Simulation summary

[r2SCAN] Fe5Ga3(221) slab (Cmmm) (remark: on (221), nearest to Fe): barrier to splitting gaseous H2 in r2SCAN = 0.01 eV, transition-state energy for splitting H2 in r2SCAN = 0.01 eV
[WC] hexagonal SeZn, sheared by +3.6% between the [11-20] and [1-100] axes: energy relative to the unstrained cell = 2.043 meV/atom, shear stress = 0.808 GPa
[r²SCAN+SOC] HfCo2Ga5 (I4/mmm): magnetic anisotropy constant = -0.15 MJ/m³, magnetic anisotropy energy = -0.053 meV per magnetic atom, spin magnetisation = 0.07 T
[HSE06] Ag2Cu3Sr (Imm2): volume = 18.8 Å³/atom
[r2SCAN] Br6Cs2Po (Fm-3m), neutral Br-site vacancy, cell size N_atoms = 36: calculated widest gap near the Fermi level = 1.316 eV, calculated gap between filled and empty levels = 0.914 eV
[r²SCAN with HSE06 band edges] NbO on c-BN(001) (remark: this method failed its lab check): electron barrier = 4.42 eV, hole barrier = 1.36 eV
[HSE06] BaC2NiO6 (R-3): sizes of the largest moments within atomic spheres (Ni) = 1.75 μB
[r2SCAN] AgInO8Se2 (C2/m): electron Frohlich coupling = 2.42, electron polaron binding = 93 meV, electron polaron mass = 0.67 m_e, mean longitudinal polar phonon = 37 meV